DFT results

| crystal | space group | system | method | remark | result | lab value |
|---|---|---|---|---|---|---|
| ThIBr | P63/mmc | - | rev-vdW-DF2 | - | theoretical energy gap 0.00 eV | - |
| sphalerite ZnSe | - | ε_biax = +0.75% in the (001) plane | PBEsol | - | conduction-band effective mass 0.09 mₑ | unstrained ZnSe (zincblende, F-43m): electron mass = 0.14 m_e (300 K) |
| ZnIn2Se4 | Aem2 | - | HSE06@PBE | - | theoretical direct gap Eg,dir 1.738 eV | ZnIn2Se4 (phase not stated): smallest direct gap = 2.0 eV |
| MgAgGa | Pnma | - | r²SCAN, for the best-conducting or the mean polarisation | - | lowest plasmon energy for the most conductive or the average polarisation 11.03 eV | - |
| BaFe2O4 | Ama2 | double counting: following, kelvin: 600 | PBEsol+DMFT at 600 K, paramagnetic | - | paramagnetic DMFT band gap 3.9 eV; largest long-lived local moment along one axis in paramagnetic DMFT 4.6 Bohr magnetons; largest equal-time local moment along one axis in DMFT 4.67 Bohr magnetons | - |
| wurtzite SiC | - | ε_biax = -0.8% in the (0001) plane | PBEsol | - | minimum optical phonon frequency ω_min at the Γ point (imaginary modes negative) 252.9 cm-1; lattice thermal conductivity (κxx + κyy + κzz)/3 at room temperature 536.5 W/mK; lattice thermal conductivity κ⊥ (normal to c) at room temperature 563.6 W/mK; lattice thermal conductivity κL along c at room temperature 482.5 W/mK; mean κ_lat of the monoisotopic crystal at room temperature 613.5 W/mK | unstrained SiC (4H, P63mc): thermal conductivity = 345 W/(m K) (single crystal, along c, 300 K, semi-insulating); unstrained SiC (6H, P63mc): thermal conductivity = 4.9 W/(cm K) (in the basal plane, 298 K); unstrained SiC (phase not stated): thermal conductivity = 4.9 W/(cm K) (approximate) |
| K3CoO4 | I-42m | - | r²SCAN | - | net magnetic moment μ 0.00 μB/atom | - |
| ThTe | Pm-3m | (211) surface | r²SCAN+rVV10 | - | WF 2.96 eV | - |
| ZrS2 | P21/c | - | r²SCAN | - | volume per atom 20.7 A^3/atom | - |
| Mo6InSe8 Chevrel phase | - | S_Se defect (3-fold site), 1/16 substitution | GFN1-xTB (tight binding) | - | mean density of states in a window of roughly ±0.4 eV centred on EF 0.745 states/eV per atom | - |
| NaP3 | R-3m | - | PBEsol | - | elastic stiffness c33 19.96 GPa; elastic stiffness c44 1.05 GPa; ν_VRH 0.440; longitudinal acoustic velocity (polycrystalline average) 3.146 km s⁻¹; polycrystalline shear wave velocity 1.034 km s⁻¹; Debye temperature from elastic wave velocities 112.2 K | - |
| LuSbO3 | R3m | - | r²SCAN+rVV10 | - | volume per atom 16.5 A^3/atom | - |
| TlNiCoSe2 | P4/nmm | - | r²SCAN | - | largest site-resolved magnetic moment 2.12 Bohr magnetons; μ_0M_s 0.15 T; unsigned degree of spin polarisation at EF 7 % | - |
| Li2Fe2O5 | C2/m | - | r²SCAN+U | - | largest site-resolved magnetic moment 3.84 Bohr magnetons; μ_0M_s 0.00 T; magnetic energy difference ΔE = E_other − EFM (lowest-energy other order) -35 meV per magnetic atom | - |
| Na2BeCl4 | Pna21 | - | r²SCAN | - | static dielectric constant κ 7.1 | - |
| Y2AsS | R-3m | - | r²SCAN | - | ΔEf -2.08 eV/atom | - |
| ScCdInO4 | R3m | - | PBEsol | - | directionally averaged hole effective mass (harmonic mean) 2.131 mₑ; Hill-averaged shear modulus GH 36.16 GPa; VRH-averaged elastic modulus E 100.2 GPa; elastic stiffness c11 210.2 GPa; elastic stiffness c12 138.4 GPa | - |
| Hg2SnSe4 | I-42m | - | HSE06 | - | ΔEf -0.35 eV/atom | - |
| Al6P2As3Sb | Cm | - | r²SCAN | - | volume per atom 23.0 A^3/atom | - |
| Ga(OH)3·H2O | Pc | spin polarization neglected | r²SCAN+U+rVV10 | - | theoretical density 3.46 g/cm3 | - |
| Li2BaMg2Si2 | R-3m | - | anisotropic Eliashberg theory in PBEsol | - | critical temperature within the anisotropic Migdal–Eliashberg formalism 0.0 K | - |
| BaMg2Se2S | Cmc21 | - | r²SCAN | without LO-TO splitting | top zone-centre optical mode 342 cm-1 | - |
| LuCl3 | Cmcm | - | r²SCAN+rVV10 | without LO-TO splitting | top zone-centre optical mode 291 cm-1 | - |
| Ba2BeP2 | Ibam | - | diffusion Monte Carlo on cohesion (with LDA's fixed nodes) | - | cohesive energy E_coh from diffusion quantum Monte Carlo 3.81 eV/atom | - |